Calculated properties

r2SCAN predicts that Zr2Rh (space group Pnma) has a ρ × λ (worst axis) of 30.2 ×10⁻¹⁶ Ω m².
r2SCAN predicts that In$_6$MgBa (space group P4/mmm, #123) has a ρ × λ (worst axis) of 37.3 ×10⁻¹⁶ Ω m².
r2SCAN gives WPd9Cu2 (space group P4/mmm) a ρ × λ (worst axis) of 13.1 ×10⁻¹⁶ Ω m².
r2SCAN gives CoNi5Pt2 (space group I4/mmm) a ρ × λ (worst axis) of 8.17 ×10⁻¹⁶ Ω m² and a charge-current spin polarization P$_j$ of 35 %.
r2SCAN gives In$_5$Pd$_6$Ba$_3$ (space group Immm, #71) a ρ × λ (worst axis) of 26.6 ×10⁻¹⁶ Ω m².
r2SCAN predicts that SrPt2P (space group P6222) has a ρ × λ (worst axis) of 28.9 ×10⁻¹⁶ Ω m².
r2SCAN gives C14 Cr$_2$Ti (space group P6$_3$/mmc, #194) a ρ × λ (worst axis) of 13.8 ×10⁻¹⁶ Ω m².
r2SCAN predicts that Ga$_9$Pd$_3$La$_2$ (space group C2/c, #15) has a ρ × λ (worst axis) of 27.9 ×10⁻¹⁶ Ω m².